DFT results

Mn2SbTe in I-42d; DFT (r2SCAN); density 4.81 g/cm³; energy above competing phases 215 meV/atom; cohesive energy 3.02 eV/atom; states at Fermi level 0.27 per eV per atom
amorphous Al51Si49 oxynitride with 39% N; a learned potential; density 2.829 g/cm³; number density 84.244 atoms/nm³; mean coordination of the cations 4.140
Y2Co14Ga3 in R3m, rhombohedral; DFT (r2SCAN); density 8.07 g/cm³
Cu3Au-type TiPt3; DFT (r2SCAN); density 17.44 g/cm³; mean distance to the nearest neighbour 2.772 Å; lattice constant a 3.921 Å; mean distance from the Ti site to its 12 nearest neighbours 2.772 Å [measured: a = 3.898 Å (L1_2, 298 K)]